chalcopyrite GaAgSe2, temperature: 300 by Boltzmann equation in PBEsol → isotropic average of κ_ph at room temperature from the Peierls-Boltzmann equation at the PBEsol level 1.05 W/m-K, PBEsol Boltzmann-transport lattice thermal conductivity κ_l along the lowest-κ direction at room temperature 1.02 W/m-K, lattice thermal conductivity anisotropy κ_max/κ_min at room temperature (PBEsol, BTE) 1.05, average phonon linewidth-to-frequency ratio at room temperature from the Boltzmann transport equation with PBEsol 4.54 %, fraction of lattice thermal conductivity due to wave-like tunneling at room temperature from the Boltzmann transport equation with PBEsol 10.80 % [experiment: thermal conductivity = 0.011 W/(cm K) (chalcopyrite, single crystal)]
Pd3Sr2Sb3 (No. 71) by r2SCAN+rVV10 → calculated bandgap 0.00 eV
scheelite-type HfGeO4(001) with a trigonal GeO2(10-11) overlayer by r2SCAN+rVV10 → minimum interfacial distance 1.84 Å
Sn4Au3MgLa2 (No. 115) by r²SCAN → 450 nm reflectance 53 %, 550 nm reflectance 54 %, 633 nm reflectance 54 %, 650 nm reflectance 54 %